Q: What does r²SCAN give for Zr6O in P-31c?
A: The unit-cell volume is 286.0 Å³ and the number of formula units Z is 2.

Task: estimate the GGA-PBEsol result for CrWO3 in R-3c.
Answer: conventional cell volume (hexagonal axes, Z = 6) 330.6 Å³